DFT results

At the r²SCAN level, Zn$_6$PtRhSr$_2$ (Fm$\bar{3}$m) shows a states at the Fermi level per eV per atom of its element (Sr 4d) of 0.53, a states at the Fermi level per eV per atom of its element (Rh 4d) of 0.29, a states at the Fermi level per eV per atom of its element (Pt 5d) of 0.14 and a states at the Fermi level per eV per atom of its element (Zn 3d) of 0.004.